DFT results

At the r²SCAN level, Sr<sub>2</sub>GaSbO<sub>6</sub> (P2<sub>1</sub>/c, #14) shows a calculated direct gap E<sub>g</sub>,dir with spin-orbit coupling included of 2.27 eV.

At the r²SCAN level, TlZnAlF<sub>6</sub> (Imma, #74) shows a calculated direct gap E<sub>g</sub>,dir with spin-orbit coupling included of 4.96 eV.

At the r²SCAN level, TlAsOF<sub>4</sub> (P2<sub>1</sub>/c, #14) shows a calculated direct gap E<sub>g</sub>,dir with spin-orbit coupling included of 4.93 eV.

According to r²SCAN, LaCuHf<sub>2</sub>N<sub>4</sub> (Cmcm, #63) has a calculated direct gap E<sub>g</sub>,dir with spin-orbit coupling included of 0.50 eV.

According to r²SCAN, AgBiOTe (P4/nmm, #129) has a calculated direct gap E<sub>g</sub>,dir with spin-orbit coupling included of 0.28 eV.

According to r²SCAN+rVV10, MgCdSn<sub>2</sub>As<sub>4</sub> (I-4, #82) has a calculated direct gap E<sub>g</sub>,dir with spin-orbit coupling included of 0.47 eV.

At the r²SCAN level, Ba<sub>3</sub>CaPa<sub>2</sub>O<sub>9</sub> (P-3m1, #164) shows a calculated direct gap E<sub>g</sub>,dir with spin-orbit coupling included of 3.46 eV.

According to r²SCAN+rVV10, RbNaTlSb (R3m, #160) has a calculated direct gap E<sub>g</sub>,dir with spin-orbit coupling included of 0.82 eV.

According to r²SCAN, Mg<sub>2</sub>SnSiN<sub>4</sub> (I-42m, #121) has a calculated direct gap E<sub>g</sub>,dir with spin-orbit coupling included of 2.35 eV.

According to r²SCAN, CuHfNS (R-3m) has a calculated direct gap E<sub>g</sub>,dir with spin-orbit coupling included of 1.73 eV.

At the r²SCAN+rVV10 level, Cs<sub>5</sub>Sb<sub>8</sub> (P2<sub>1</sub>/c, #14) shows a calculated direct gap E<sub>g</sub>,dir with spin-orbit coupling included of 0.77 eV.

According to r²SCAN, Li<sub>2</sub>AcInO<sub>4</sub> (I-42m, #121) has a calculated direct gap E<sub>g</sub>,dir with spin-orbit coupling included of 3.09 eV.

At the r²SCAN+rVV10 level, Zn2SnSe4 (I-4) shows a calculated direct gap E<sub>g</sub>,dir with spin-orbit coupling included of 1.14 eV.

At the r²SCAN level, Cs3PbZn2F9 (P-3m1) shows a calculated direct gap E<sub>g</sub>,dir with spin-orbit coupling included of 4.65 eV.

At the r²SCAN level, TlScF<sub>4</sub> (C2/c, #15) shows a calculated direct gap E<sub>g</sub>,dir with spin-orbit coupling included of 4.82 eV.